DFT results

Task: estimate the MACE-MPA-0 (machine-learned potential) result for Al1 Ga2 In2 N6 Sc1 [Cm, monoclinic].
Answer: unit-cell volume 319.3 Å³ and number of formula units Z 2

Q: What does r2SCAN meta-GGA give for N1 Sc2 Ti1 [Immm, orthorhombic]?
A: The cell volume (Z = 2) is 135.9 Å³ and the volume per atom is 16.98 Å³.

Q: What does DFT (PBEsol) give for BiGaWO6 [P312]?
A: The unit cell volume is 113.9 Å³ and the number of formula units Z is 1.

Q: What does r2SCAN meta-GGA give for Co1 La2 Sr1 [R3m, rhombohedral]?
A: The unit cell volume (hexagonal axes) is 441.1 Å³ and the number of atoms in the cell is 12.

Task: estimate the r2SCAN meta-GGA result for Ag2 Mg1 Sn1 [Fm-3m, cubic].
Answer: unit cell volume 311.5 Å³ and number of atoms in the cell 16

Task: estimate the r2SCAN-L result for titanium monotelluride [P-6m2, hexagonal].
Answer: unit cell volume (2 atoms) 42.71 Å³ and volume per atom 21.35 Å³

Task: estimate the PET-OMAD-S (machine-learned potential) result for InGeSbTe4 [I-4m2].
Answer: unit-cell volume (Z = 2) 418.1 Å³ and volume per atom 29.86 Å³

Task: estimate the PET-MAD-S 1.6+D3(BJ) (machine-learned potential) result for Br4 La1 Li1 [R-3m, rhombohedral].
Answer: cell volume V (hexagonal axes, Z = 3) 497.8 Å³ and volume per atom 27.65 Å³

Task: estimate the r2SCAN meta-GGA result for Ti3NbIn2 [P-3m1].
Answer: cell volume V 110.0 Å³ and number of formula units Z 1

Q: What does PET-OMat-S (machine-learned potential) give for Al5 B2 N8 Y1 [P3m1, trigonal]?
A: The cell volume (Z = 1) is 165.1 Å³.

Task: estimate the PET-OMat-S (machine-learned potential) result for C5 Mo1 Nb2 Zr2 [R-3m, rhombohedral].
Answer: unit cell volume (hexagonal axes, Z = 3) 354.6 Å³

Q: What does MACE-MPA-0 (machine-learned potential) give for Bi1 Cd1 P1 Si1 [I212121, orthorhombic] (remark: doubtful: it relaxed to a cell whose proportions differ from the given one's by over 8%)?
A: The cell volume is 436.2 Å³, the number of formula units Z is 4 and the volume per atom is 27.26 Å³.

Q: What does r2SCAN+U+rVV10 give for LiVCl3 [P-31m]?
A: The volume of the conventional unit cell (Z = 2) is 197.2 Å³ and the volume per atom is 19.72 Å³.

Task: estimate the r2SCAN meta-GGA result for Al3 Co2 [P-3m1, trigonal].
Answer: conventional cell volume 66.90 Å³ and number of atoms in the cell 5

Q: What does DFT (PBEsol) give for osmium disilicide [Cmce, orthorhombic]?
A: The cell volume V is 673.6 Å³ and the number of atoms in the cell is 48.

Q: What does HSE06 hybrid DFT give for Mg3BN3 [P-6m2]?
A: The cell volume V is 86.59 Å³ and the number of formula units Z is 1.

Task: estimate the PET-MAD-S 1.6+D3(BJ) (machine-learned potential) result for Al1 B3 N4 [Imm2, orthorhombic].
Answer: cell volume V (Z = 2) 162.4 Å³

Q: What does r2SCAN meta-GGA give for Hf3 N2 [C2/m, monoclinic]?
A: The unit cell volume (Z = 2) is 137.6 Å³.

Q: What does PET-OMat-S+D3(BJ) (machine-learned potential) give for tetragonal barium titanate?
A: The volume of the conventional unit cell (5 atoms) is 65.44 Å³.

Task: estimate the rev-vdW-DF2 result for silicon monotelluride [Cmc21, orthorhombic].
Answer: unit cell volume (Z = 4) 225.9 Å³

Q: What does MACE-MPA-0+D3(BJ) (machine-learned potential) give for ordered RbTa0.5Nb0.5O3 [Amm2, orthorhombic]?
A: The cell volume V is 273.9 Å³, the number of atoms in the cell is 20 and the volume per atom is 13.70 Å³.

Task: estimate the HSE06 hybrid DFT result for Zr3SnO8 [Immm].
Answer: volume of the unit cell 302.9 Å³ and number of formula units Z 2

Q: What does DFT-LDA give for Pt3 Si1 Y2 [R-3m, rhombohedral]?
A: The volume of the unit cell (hexagonal axes, 18 atoms) is 311.8 Å³.

Q: What does r2SCAN meta-GGA give for Cu2 Ni2 Rh1 Ta1 [Imm2, orthorhombic]?
A: The unit cell volume is 146.8 Å³ and the number of atoms in the cell is 12.